With r2SCAN+rVV10, we obtain for BaHfBi (#139) a mass density of 7.99 g/cc, an energy relative to the most stable decomposition products of 259 meV atom⁻¹, a cohesive energy (E_coh) of 4.32 eV atom⁻¹ and a density of states at the Fermi level of 0.68 per eV per atom.
Calculations on AgCu8 (#139) with GFN1-xTB (tight binding) yield a Hill shear modulus of 20.72 GPa, an E_VRH of 57.22 GPa, a c11 of 115.0 GPa, a c12 of 56.78 GPa, a c13 of 69.37 GPa and a c33 of 98.47 GPa.
Calculations on AcCuTeO6 (#149) with r2SCAN shifted to the HSE06 gap yield a n∞ of 2.06, an electronic contribution to the dielectric constant of 4.25, a real refractive index (589 nm) of 2.18, a long-wavelength birefringence of 0.128, a birefringence Δn at 589 nm of 0.192 and a Vd of 9.3.
With ensemble Monte Carlo (on r2SCAN's valleys corrected by HSE06), we obtain for ordered GaSb0.5P0.5 (#122) (bands: hse06, direction: fastest, kelvin: 600, field: 100, length: 50) an electron vd,max (600 K) of 0.53 10⁷ cm/s, an electric field to reach 90% of the maximum electron drift velocity at 600 K of 34 kV/cm, a (v_peak − vd(2E_peak))/v_peak for electrons at 600 K of 5 %, an electron vd at 100 kV/cm, 600 K of 0.52 10⁷ cm/s, an average energy per electron at 600 K in an electric field of 100 kV/cm of 0.290 eV and a mean electron velocity over the first 50 nm of travel (E = 100 kV/cm, T = 600 K) of 0.68 10⁷ cm/s.
Calculations on C28H8F10S4 (#2) with HSE06 yield a theoretical Eg^dir of 1.94 eV and a theoretical band gap with SOC of 1.86 eV.
With r²SCAN, we obtain for KCuSe (#194) (for T = 300 K) a 50% quantile of the κL-weighted phonon frequency distribution for a 100 nm grain size of 63 cm^-1 and a 90% quantile of the κL-weighted phonon frequency distribution for a 100 nm grain size of 114 cm^-1.
With r2SCAN+rVV10, we obtain for Ru(0001) on top of TaC(001) a W_sep of 3.94 J m-2, a work of adhesion (capped at twice the metal surface energy) of 3.94 J m-2, a contact angle θ of 78 ° and a metal–substrate distance of 2.18 Å.
Calculations on an O self-interstitial in ferroelectric lithium metatantalate (at the defect's most favorable μ limit) with r2SCAN with HSE06 band edges yield a formation energy at the VBM for charge state +1 of 1.47 eV, a formation energy at the VBM for charge state 0 of 2.99 eV and a formation energy at the VBM for charge state -2 of 8.58 eV.
With r2SCAN+rVV10, we obtain for C10H18N8NiO2 (#2) a bulk modulus of 15 GPa.
Calculations on Na2WTe4O12 (C2/c) with HSE06 yield a theoretical Eg^dir of 4.26 eV, a theoretical band gap with SOC of 4.18 eV and a theoretical spin-orbit-corrected direct band-gap energy of 4.20 eV.
Calculations on I41/a SrWO4(112) on P-3m1 La2O3(0001) with r2SCAN+rVV10 with HSE06 band edges yield an Ev(SrWO4) - Ev(La2O3) of -1.27 eV and an Ec(SrWO4) - Ec(La2O3) of -0.60 eV.
Calculations on H2HgF4 (#12) with r2SCAN+D3(BJ) (remark: doubtful: two programs disagree under rVV10) yield a conduction-band effective mass of 0.65 m₀.
Calculations on CaTm2O4 (#62) with HSE06 (remark: 4f levels left out) yield a theoretical Eg^dir of 5.44 eV and a theoretical band gap with SOC of 5.43 eV.
With r²SCAN, we obtain for the (121) surface of Mg2ZnN2 (Ibam) an E_surf of 1.20 J m-2.
With r²SCAN, we obtain for Cu2ScO4 (#15) an energy above the convex hull of 4 meV atom⁻¹, a cohesive energy (E_coh) of 5.13 eV atom⁻¹ and a mass density of 5.67 g/cc.
Calculations on the (001) surface of La5Gd3O12 (P1) (ending in LaO2 over La2O and, on the other side, ending in La3GdO6 over LaO2 and O) with r²SCAN yield a mean surface energy γ of 0.98 J m-2, an ESS − EV (filled surface states) of 0.23 eV, an offset of the empty surface band minimum below the bulk CBM of 0.52 eV and an average isotropic surface stress (positive = tensile) of 0.4 N/m.
Calculations on Ca2Pd2Cd (Immm) with r²SCAN yield an unsigned quadrupole coupling constant (QCC) of Pd of 162 MHz, a highest zero-field quadrupole resonance frequency of the Pd nuclei of 43.4 MHz, a principal EFG component Vzz at the Cd site of 15.0 ×10²¹ V/m² and a Cd-site field-gradient asymmetry parameter of 0.63.
Calculations on the interface of LaxBi1−xAlO3 (x = 0.5) with SrZrxGe1−xO3 (x = 0.5), pseudomorphic on LSAT(001) with a dielectric-dependent hybrid + spin-orbit coupling (remark: this method failed a lab check: barrier for electrons) yield an Ec(SrZr0.5Ge0.5O3) - Ec(La0.5Bi0.5AlO3) of 1.698 eV.
Calculations on BaAlOsO6 (#149) with r²SCAN yield a me* (DOS) of 13 m₀, an effective density of states in the conduction band at 300 K of 1.2e+21 cm^-3, a gap to the next-higher conduction band in the same spin channel of 0.03 eV, an effective mass of a hole (m*h) of 4.8 m₀, a hole density-of-states effective mass of 4.2 m₀ and a NV (300 K) of 2.1e+20 cm^-3.
With r2SCAN+rVV10, we obtain for NaCeAgSe3 (#11) a number of electrons in occupied 4d states per Ag atom of 9.8, a band center ε_4d − E_VBM of occupied Ag states of -4.09 eV, a number of electrons in occupied 5d states per Ce atom of 2.2, a number of electrons in occupied 4f states per Ce atom of 1.0, a band center ε_4f − E_VBM of occupied Ce states of -1.23 eV and a number of electrons in occupied 4p states per Se atom of 4.6.
With r²SCAN, we obtain for a GaN channel with an amorphous Al0.9In0.1O1.5 dielectric (remark: a learned potential made the glass) a density ρ of the insulating film of 3.33 g/cc and an ε∞ of the gate dielectric of 2.79.
Calculations on CrP2Se6 (#146) (for T = 300 K) with r2SCAN+rVV10 yield a median group speed of heat-carrying modes in the direction of poorest heat conduction of 1.2 km s⁻¹ and a median heat-carrier lifetime in the least thermally conductive direction of 38 ps.
Calculations on Rb2CeAg2S4 (#12) with r2SCAN+rVV10 yield an average Bader volume per Rb atom of 27.1 Å^3, an average Bader volume per Ag atom of 19.1 Å^3, an average Bader volume per Ce atom of 18.5 Å^3 and an average Bader volume per S atom of 29.2 Å^3.
With r²SCAN, we obtain for Tl3Mn2VSe6 (#12) an unsigned quadrupole coupling constant (QCC) of V of 2.84 MHz and a highest zero-field quadrupole resonance frequency of the V nuclei of 0.597 MHz.